Calculated properties

DFT-r2SCAN run on ZrTi4VN6 (space group P3m1, No. 156) finished: conventional cell volume = 117.0 Å³, number of atoms in the cell = 12
DFT-PBEsol run on fluorite-type CoSi2 (space group Fm-3m, No. 225) finished: volume of the conventional unit cell = 151.2 Å³, number of atoms in the cell = 12
MS2 run on GaAlB2As4 (space group Amm2, No. 38) finished: volume of the conventional unit cell = 287.7 Å³, number of formula units Z = 2, volume per atom = 17.98 Å³
r2SCAN+rVV10 run on Li3Ba4H10 (space group I4/mmm) finished: unit cell volume = 478.7 Å³, number of formula units Z = 2